Sn2PbBaCl8 (P-1); r²SCAN+rVV10; unit-cell volume (Z = 1): 380.4 Å³; volume per atom: 31.70 Å³
Hf2Cu3Ag (P4mm); r²SCAN; unit-cell volume (6 atoms): 94.68 Å³
SrMgSn2Se4 (Cmmm); PET-OMAD-S (machine-learned potential); unit-cell volume: 409.1 Å³; number of formula units Z: 2
AuPdLi2 (P4/mmm); r²SCAN; unit-cell volume: 56.48 Å³; number of formula units Z: 1
zinc-blende InSb (F-43m); PET-OMat-S+D3(BJ) (machine-learned potential); unit-cell volume: 281.5 Å³; number of atoms in the cell: 8; volume per atom: 35.19 Å³
Pd3LaGe (Imma); PET-OMat-S (machine-learned potential); unit-cell volume: 409.3 Å³; number of formula units Z: 4
CuLaAs2 (P4/nmm); GGA-PBEsol; unit-cell volume: 161.2 Å³; number of formula units Z: 2
GaInAsP (Pmm2); GGA-PBEsol; unit-cell volume (4 atoms): 95.83 Å³
InGa2As3 (Imm2); LDA; unit-cell volume: 286.2 Å³; number of atoms in the cell: 12
SnGeO2 (P4/nmm); LDA; unit-cell volume: 119.8 Å³; number of atoms in the cell: 8
HfZnSi2O7 (C2); GGA-PBE; unit-cell volume (Z = 2): 260.3 Å³
Hf2ZnCaO4F4 (Cm); GGA-PBE; unit-cell volume: 288.6 Å³; number of formula units Z: 2
Bi3LaO6 (Cm); r²SCAN+rVV10; unit-cell volume (80 atoms): 1418 Å³
copper (Fm-3m); EAM (force field); unit-cell volume: 47.24 Å³; number of atoms in the cell: 4; volume per atom: 11.81 Å³
Pd7Ag (Fm-3m); HSE; unit-cell volume: 487.4 Å³; number of formula units Z: 4
Na3SbO3 (I-43m); r²SCAN; unit-cell volume (56 atoms): 847.8 Å³
NiCo3Si4 (R3); GGA-PBE; unit-cell volume (hexagonal axes, Z = 3): 263.8 Å³
barium hexafluoropalladate (Fm-3m); HSE12s; unit-cell volume (Z = 4): 703.0 Å³
Pd (Fm-3m); GGA-PBE; unit-cell volume (4 atoms): 61.28 Å³
Ni12Eu2As4P3 (P-6); PBE+U; unit-cell volume (Z = 1): 286.7 Å³
NiPtTi2Si4 (Pm); LDA; unit-cell volume: 113.3 Å³; number of atoms in the cell: 8
NiCoIn2Sb2 (R3m); HSE; unit-cell volume (hexagonal axes): 348.8 Å³; number of atoms in the cell: 18
LaY2B6C3 (R-3m); r²SCAN; unit-cell volume (hexagonal axes): 426.2 Å³; number of formula units Z: 3
CoYP (P6_3/mmc); GGA-PBE; unit-cell volume: 203.3 Å³; number of formula units Z: 4
C6H12N2O8 (P-1); PET-OMat-S+D3(BJ) (machine-learned potential); unit-cell volume (28 atoms): 245.6 Å³
copper manganite (Fd-3m); GGA-PBE; unit-cell volume: 561.1 Å³; number of formula units Z: 8; volume per atom: 10.02 Å³
sodium disulfide (P6_3/mmc); PET-MAD-S 1.6 (machine-learned potential); unit-cell volume: 108.7 Å³; number of atoms in the cell: 4
WHfN3 (R-3); GGA-PBEsol; unit-cell volume (hexagonal axes): 346.5 Å³; number of atoms in the cell: 30
RbRuN6H18Cl4O8 (R-3); r²SCAN+rVV10; unit-cell volume (hexagonal axes, Z = 3): 1168 Å³
Zn3Mg2S3Te2 (R3m); GGA-PBEsol; unit-cell volume (hexagonal axes, 30 atoms): 720.8 Å³; volume per atom: 24.03 Å³
LaSeO3Cl (P2_1/m); r²SCAN; unit-cell volume (Z = 2): 283.2 Å³; volume per atom: 23.60 Å³
Ni3Sb (P6_3/mmc); r²SCAN; unit-cell volume: 100.5 Å³; number of atoms in the cell: 8